Computed values

Crystal, Space group, System, Method, Remark, Result
trigonal Sr₂Zn₂O₂TeS, "P3m1, no. 156", -, r²SCAN, -, ⟨q_Bader⟩(Sr) 1.57 e; ⟨q_Bader⟩(Zn) 0.89 e; ⟨q_Bader⟩(O) -1.42 e; ⟨q_Bader⟩(Te) -0.91 e; ⟨q_Bader⟩(S) -1.18 e
orthorhombic ScAuGaAl, "Pmmm, no. 47", -, r²SCAN, -, density of states at the Fermi level with spin-orbit coupling 0.36 per eV per atom
trigonal Ta₂CSeS, "P3m1, no. 156", -, r²SCAN+rVV10, -, R at λ = 450 nm 32 %; R at λ = 550 nm 31 %; R at λ = 633 nm 38 %; R at λ = 650 nm 40 %
stillwellite-type BaBAsO₅, -, -, r²SCAN, -, total magnetic moment per atom 0.00 μB/atom
Cs2CeV3F12, R-3m, -, r²SCAN+U, -, volume per atom 17.0 A^3/atom
orthorhombic Cu₂VO₄(OH), "P2₁2₁2₁, no. 19", -, r²SCAN, -, total magnetic moment per atom 0.00 μB/atom
triclinic Mg₃ZnSi₄As₈, "P1, no. 1", -, r²SCAN, doubtful, electron effective mass m* 0.20 m0
chalcopyrite BeGeP₂, -, "Geᵢ defect, at the chemical potential limit most favorable to the defect", r²SCAN with HSE06 band edges, further charges may be stable, defect formation energy at the valence band maximum (q = +1) 4.27 eV; defect formation energy at the valence band maximum (q = 0) 4.92 eV
monoclinic Ta₂Ni₃Pt₂, "C2/m, no. 12", -, r²SCAN, -, position of the reflectivity dip 600 nm; reflectance at the dip minimum 50 %
ReO2Cl3, Pnnm, -, r²SCAN+rVV10, -, rms vibrational amplitude of rhenium along a single axis at T = 0 K 0.038 Å; rms vibrational amplitude of oxygen along a single axis at T = 0 K 0.070 Å; rms vibrational amplitude of chlorine along a single axis at T = 0 K 0.061 Å
cubic Pd₃In₇, "Im3̄m, no. 229", -, r²SCAN, -, phonon energy at 50% accumulation of the 77 K electrical resistivity 8.4 meV
triclinic Fe₄O₅F₃, "P1, no. 1", -, r²SCAN+U, -, electron effective mass m* along a direction tilted 22° from the reciprocal axis b* 1.2 m0; me* at 27° from [111̄] 1.4 m0; me* at 8° from [101] 8.0 m0
cubic MgCo, "Fd3̄m, no. 227", -, r²SCAN, -, max. atomic moment 1.99 μ_B; saturation magnetization 0.61 T; modulus of the electron spin polarization P(EF) 51 %; energy advantage of parallel spin alignment over the best alternative arrangement 74 meV per magnetic atom
V2WAl, P4/mmm, -, r²SCAN, -, mean V Bader volume 12.0 Å³; mean W Bader volume 20.4 Å³; mean Al Bader volume 14.0 Å³
cubic Mn₂Co₂₁B₆, "Fm3̄m, no. 225", (001) plane strained biaxially by -1.5%, r²SCAN, -, density of electronic states g(E) within roughly 0.4 eV on either side of the Fermi level 0.914 states/eV per atom; spin polarization around the Fermi energy -52.13 %; max. atomic spin moment ms 3.488 μ_B
tetragonal NpSb, "P4/mmm, no. 123", -, r²SCAN+rVV10, -, enthalpy of formation -0.72 eV/atom
orthorhombic V₂MoSi₆, "C222, no. 21", -, r²SCAN, -, enthalpy of formation -0.46 eV/atom
spinel CaY₂S₄, -, -, r²SCAN+rVV10, -, average vibrational frequency of the calcium atoms 184 cm^-1; average vibrational frequency of the yttrium atoms 145 cm^-1; average vibrational frequency of the sulfur atoms 225 cm^-1
trigonal Sc₄CBi₂N, "P3̄m1, no. 164", -, r²SCAN, -, n(Bi 6p) per atom summed over filled states 3.5; occupied Bi 6p band center relative to the Fermi level -3.36 eV; n(N 2p) per atom summed over filled states 4.2; occupied N 2p band center relative to the Fermi level -4.34 eV
hexagonal-diamond Ge, P63/mmc, -, r²SCAN, -, enthalpy of formation 0.02 eV/atom
triclinic AgCu₂PuCl₈, "P1̄, no. 2", -, r²SCAN+U+rVV10, -, ⟨q_Bader⟩(Ag) 0.68 e; ⟨q_Bader⟩(Cu) 0.82 e; ⟨q_Bader⟩(Pu) 2.24 e; ⟨q_Bader⟩(Cl) -0.57 e
monoclinic SbS₂, "C2/m, no. 12", V_Sb defect, r²SCAN+rVV10 with HSE06 band edges, further charges may be stable, ε(0/1-) − Ev 0.16 eV; Ec − ε(0/1-) 1.19 eV
orthorhombic FeOCl, "Pmmn, no. 59", -, r²SCAN+U+rVV10, -, minimum Fe–O interatomic distance 1.96 Å; minimum Fe–Cl interatomic distance 2.38 Å
orthorhombic Y₃AlGe₂, "Pnma, no. 62", -, r²SCAN, -, Al-site Vzz -1.52 ×10²¹ V/m²; asymmetry parameter η of the Al EFG tensor 0.32; magnitude of the Al quadrupole coupling constant 5.39 MHz; highest-frequency Al NQR line 1.59 MHz